{"formula": "monoclinic RuFe2Nb9", "sg": "C2/m", "case": "-1% biaxial strain in the (001) plane", "xc": "HSE06", "mean atomic volume [Å^3/atom]": 15.9}
{"formula": "tetragonal Cu4Ge", "sg": "I4/m", "xc": "r2SCAN", "mean atomic volume [Å^3/atom]": 12.2}